DFT results

At the r2SCAN and r2SCAN+rVV10 level, BaSr2Bi2 [P-3m1] shows a highest polar LO phonon frequency of 135 1/cm.
At the r²SCAN level, KCd4P3 [R-3m] shows a highest polar LO phonon frequency of 295 1/cm.
According to r2SCAN and r2SCAN+rVV10, Ge2 Se4 Si1 [P21/c, No. 14] has a highest polar LO phonon frequency of 449 1/cm.
According to r2SCAN and r2SCAN+rVV10, S4 Sb2 Sr3 Te2 [R-3m, No. 166] has a highest polar LO phonon frequency of 292 1/cm.
According to r2SCAN and r2SCAN+rVV10, Li1 Rb2 S4 V1 [Fddd, No. 70] has a highest polar LO phonon frequency of 524 1/cm.
According to r²SCAN, Cu2 O2 Sr1 [I41/amd, No. 141] has a highest polar LO phonon frequency of 653 1/cm.
At the r²SCAN level, F1 Ga1 O4 S1 [P-1, No. 2] shows a highest polar LO phonon frequency of 1269 1/cm.
According to r2SCAN+U and HSE06, Ca3 Co1 Ir1 O6 [C2/c, No. 15] has a highest polar LO phonon frequency of 697 1/cm.